Calculations on Ba₃Fe₂Ge₄O₁₄ [C2, no. 5] with HSE06 yield a computed minimum direct band gap of 3.79 eV.
Calculations on CuZn₂Al₆ [P6̄2m, no. 189] with MACE-MPA-0 (machine-learned potential) yield a c44 of 18.15 GPa, a Poisson's ratio (Voigt–Reuss–Hill average) of 0.401, a polycrystalline longitudinal sound velocity of 3.638 km/s, a S-wave velocity of the polycrystalline material of 1.476 km/s and a Debye temperature from elastic constants of 199.0 K.
With r2SCAN+rVV10, we obtain for LaAlTe₃ [C2/m, no. 12] an rms displacement of La along the a axis at 298 K of 0.118 Å, an RMS atomic displacement (La, b axis, 298 K) of 0.110 Å, a root-mean-square displacement of lanthanum along the c axis at 298 K of 0.110 Å, an rms displacement of Al along the a axis at 298 K of 0.114 Å, an RMS atomic displacement (Al, b axis, 298 K) of 0.106 Å and a root-mean-square displacement of aluminum along the c axis at 298 K of 0.138 Å.
With r2SCAN+rVV10, we obtain for C₈H₁₆Ba₂O₁₄ [P1̄, no. 2] a one-dimensional r.m.s. amplitude of vibration of barium atoms at 0 K of 0.041 Å, a one-dimensional r.m.s. amplitude of vibration of hydrogen atoms at 0 K of 0.138 Å, a one-dimensional r.m.s. amplitude of vibration of carbon atoms at 0 K of 0.058 Å and a one-dimensional r.m.s. amplitude of vibration of oxygen atoms at 0 K of 0.075 Å.
With Boltzmann equation in r2SCAN, we obtain for YAlGeO₅ [Pbam, no. 55] a fractional contribution of intermode tunnelling to κ_ph at T = 300 K from the phonon Boltzmann equation in r2SCAN of 5.75 %, a max/min LTC anisotropy at 300 K (DFT-r2SCAN + BTE) of 1.32, a lattice thermal conductivity along the least conductive direction at 300 K (BTE, r2SCAN) of 9.27 W/m·K, a mean ratio of phonon line width to phonon frequency at 300 K (DFT-BTE, r2SCAN) of 1.24 % and a r2SCAN direction-averaged lattice thermal conductivity κ_L at 300 K of 10.9 W/m·K.
With r2SCAN, we obtain for a neutral W vacancy (site 3 of 3) in NbW3Se6Te2 [Pm] (24-atom cell) (remark: doubtful: the cells may differ in a second way, such as a distortion that only some of them made, so their differences needn't come from the stated change) a density of states N(E) averaged over approximately E_F ± 0.4 eV of 0.407 states/eV per atom.
Calculations on BaZn₃(CO₃)₄ [R32, no. 155] with HSE06 yield a computed bandgap of 5.90 eV.
Calculations on KCuHfTe3 [Cmcm] with r2SCAN+rVV10 yield a formation energy of -0.90 eV per atom.